DFT results

tetragonal Ga<sub>2</sub>SiS (space group I-42d), Si-on-Ga antisite (Si<sub>Ga</sub>) by HSE06 => (+/−) transition level above the valence band 1.66 eV, (+/−) transition level below the conduction band 0.46 eV
monoclinic AgAlSnTe<sub>2</sub>S<sub>2</sub> (space group C2) by MACE-MPA-0+D3(BJ) (machine-learned potential) => K<sub>0</sub> 34 GPa
orthorhombic K<sub>2</sub>MgHF<sub>3</sub> (space group Immm) by r²SCAN => E<sub>f</sub> -2.62 eV per atom
Lu2CAt2 (space group P-3m1) by r2SCAN+rVV10 => mean onsite force constant of the lutetium atoms 132 N/m, mean onsite force constant of the carbon atoms 102 N/m, mean onsite force constant of the astatine atoms 83 N/m
tetragonal Y-Ru-Cd compound Y<sub>3</sub>Ru<sub>2</sub>Cd (space group P4/mmm), at the lattice parameters of Y<sub>3</sub>Ru<sub>2</sub>In by LDA => density of electronic states g(E) within roughly 0.2 eV on either side of the Fermi level 0.662 states/eV per atom
rhombohedral Ba-La-Ag-In compound BaLa<sub>2</sub>Ag<sub>2</sub>In<sub>2</sub> (space group R-3m) by r²SCAN => nearest-neighbour Ag–In distance 2.90 Å, nearest-neighbour La–In distance 3.23 Å, nearest-neighbour Ba–Ag distance 3.77 Å
trigonal Mn<sub>2</sub>TeSe<sub>3</sub> (space group P-3m1) by r2SCAN+rVV10 => number of electrons in occupied 3d states per Mn atom 5.4, normalized first moment of the occupied Mn 3d projected density of states about E<sub>F</sub> -3.50 eV, number of electrons in occupied 5s states per Te atom 1.9, normalized first moment of the occupied Te 5s projected density of states about E<sub>F</sub> -11.31 eV, number of electrons in occupied 5p states per Te atom 4.3, normalized first moment of the occupied Te 5p projected density of states about E<sub>F</sub> -2.82 eV
cubic Ir-Au-In compound IrAuIn<sub>2</sub> (space group Fm-3m) by BEEF-vdW => volume 19.1 Å^3/atom
L12 VPd<sub>3</sub> by SCAN+rVV10 (remark: not the ground state) => density of electronic states g(E) within roughly 0.2 eV on either side of the Fermi level 1.164 states/eV per atom, mean Fermi speed 2.423 10⁵ m/s, spin polarization near E<sub>F</sub> 81.99 %, max. atomic spin moment m<sub>s</sub> 1.606 Bohr magnetons
CuAu-I ordered InGaAs<sub>2</sub> (space group P-4m2), (112) surface plane by the study of adsorption in HSE06+D4 (starting from r2SCAN's structures) => ΔE_H* (HSE06+D4) 0.56 eV
tetragonal Nb-W-Cr compound Nb<sub>3</sub>W<sub>4</sub>Cr (space group P4/mmm) by r²SCAN => g(E<sub>F</sub>) 0.47 per eV per atom
hexagonal Zr-Rh-Sn compound ZrRhSn (space group P-62c) by r²SCAN => E<sub>f</sub> -0.84 eV per atom
orthorhombic Cu<sub>2</sub>HfO<sub>3</sub> (copper hafnium oxide) (space group Pmmn) by r2SCAN+U+rVV10 => computed smallest direct band-gap energy E<sub>g</sub>,dir 1.78 eV
orthorhombic disilicon dinitride oxide (Si<sub>2</sub>N<sub>2</sub>O) (space group Cmc2<sub>1</sub>), H-C pair (H<sub>i</sub>–C<sub>N</sub>) by HSE06 (remark: C_N–H_i(-2) is lower with its parts further apart) => net magnetic moment of the defect with charge -2 0 Bohr magnetons
trigonal WMoSe<sub>2</sub>S<sub>2</sub> (space group P-3m1) by r2SCAN+rVV10 => ΔE<sub>hull</sub> 13 meV/atom, E<sub>coh</sub> 5.15 eV per atom, ρ<sub>calc</sub> 7.19 g/cc, formation energy per atom including spin-orbit coupling -0.808 eV per atom
orthorhombic Sc-Zr-Bi compound Sc<sub>3</sub>ZrBi<sub>4</sub> (space group Cmmm) by r2SCAN+rVV10 => ⟨V<sub>Bader</sub>⟩(Sc) 12.7 Å³, ⟨V<sub>Bader</sub>⟩(Zr) 17.1 Å³, ⟨V<sub>Bader</sub>⟩(Bi) 39.4 Å³
rhombohedral CaThN<sub>2</sub> (calcium thorium nitride) (space group R-3m) by r²SCAN => magnetic moment 0.00 Bohr magnetons per atom
TeSeO (space group P21/m), holes by HSE06 + spin-orbit coupling => thermopower at 300 K for a doping level of 1e+18 cm⁻³ 500 μV K⁻¹, thermopower at 300 K for a doping level of 1e+19 cm⁻³ 304 μV K⁻¹, thermopower at 300 K for a doping level of 1e+20 cm⁻³ 133 μV K⁻¹, thermopower at 300 K for a doping level of 1e+21 cm⁻³ 42 μV K⁻¹
Cr2FeC (space group Pnma) by r²SCAN => shear modulus of elasticity 106 GPa, Young's modulus (Y) 257 GPa, transverse contraction ratio 0.22, ρ<sub>calc</sub> 7.07 g/cc, bulk modulus B 151 GPa, universal elastic anisotropy (A<sub>U</sub>) 0.70
orthorhombic Sc-Ti-Zn compound Sc<sub>3</sub>Ti<sub>2</sub>Zn<sub>3</sub> (space group Immm) by r²SCAN => zz component of the Ti electric-field-gradient tensor in its principal axis system -2.70 ×10²¹ V/m², quadrupole asymmetry parameter for titanium 0.02, unsigned quadrupole coupling constant (QCC) of Ti 16.1 MHz, frequency of the uppermost Ti NQR line 3.45 MHz
AgInCl4 (space group P-42c) by HSE06 => computed smallest direct band-gap energy E<sub>g</sub>,dir 3.79 eV, computed band gap with SOC 3.72 eV
orthorhombic Cs<sub>3</sub>InAs<sub>2</sub> (cesium indium arsenide) (space group Ibam) by r2SCAN+rVV10 => nearest-neighbour In–As distance 2.74 Å, nearest-neighbour Cs–As distance 3.57 Å
LaTi11O20 (space group P-1) by r2SCAN+U => number of electrons in occupied 2p states per O atom 5.0, occupied O 2p band center relative to the valence band maximum -5.14 eV
43.1Ta<sub>2</sub>O<sub>5</sub>·29.3Bi<sub>2</sub>O<sub>3</sub>·27.6TiO<sub>2</sub> glass by r2SCAN+rVV10 (remark: a learned potential made the glass) => c<sub>v</sub> (harmonic, 100 K) 0.134 J g⁻¹ K⁻¹, c<sub>v</sub> (harmonic, 150 K) 0.191 J g⁻¹ K⁻¹, c<sub>v</sub> (harmonic, 200 K) 0.234 J g⁻¹ K⁻¹, c<sub>v</sub> (harmonic, 250 K) 0.266 J g⁻¹ K⁻¹, c<sub>v</sub> (harmonic, 300 K) 0.290 J g⁻¹ K⁻¹, c<sub>v</sub> (harmonic, 400 K) 0.321 J g⁻¹ K⁻¹
monoclinic Sc<sub>6</sub>BiAs<sub>2</sub>Te<sub>3</sub> (space group C2/m) by r²SCAN => plasma energy ħω_p 2.40 eV, square root of the mean-square Fermi velocity 3.74 ×10⁵ m/s, ρλ 34.1 ×10⁻¹⁶ Ω m², ω<sub>p</sub>,min 1.92 eV, maximum plasma energy ħω_p 3.05 eV, product of bulk resistivity and mean free path (ρ<sub>0λ</sub>) along the optimal axis 21.2 ×10⁻¹⁶ Ω m²
Li2YZrF8 (space group I-4) by r²SCAN => site-resolved magnetic moment (Zr) 0.49 Bohr magnetons
tetragonal BiFeF<sub>4</sub> (bismuth iron fluoride) (space group P4/nnc) by HSE06 => computed smallest direct band-gap energy E<sub>g</sub>,dir 3.21 eV, computed band gap with SOC 2.73 eV
monoclinic K<sub>2</sub>USnSe<sub>4</sub> (potassium uranium tin selenide) (space group P2/m) by r2SCAN+rVV10 => zz component of the Sn electric-field-gradient tensor in its principal axis system 1.50 ×10²¹ V/m², quadrupole asymmetry parameter for tin 0.59
tetragonal BaLiN (barium lithium nitride) (space group I4mm) by GGA-PBEsol (remark: doubtful) => average high-frequency dielectric constant 9.054, mean long-wavelength refractive index 3.009
orthorhombic LiNiN (lithium nickel nitride) (space group Pmc2<sub>1</sub>) by r²SCAN => ΔE<sub>hull</sub> 188 meV/atom, E<sub>coh</sub> 3.79 eV per atom, ρ<sub>calc</sub> 3.46 g/cc
orthorhombic BaCoC (barium cobalt carbide) (space group Pnma) by r²SCAN => volume 19.4 Å^3/atom
monoclinic trilithium tantalate (Li<sub>3</sub>TaO<sub>4</sub>) (space group P2/c), ion: O, by: vacancy, directions: 1 by a learned potential (on structures that it relaxed and DFT didn't) => activation energy for oxygen migration by the vacancy mechanism along the most favourable path, from a machine-learned interatomic potential 0.83 eV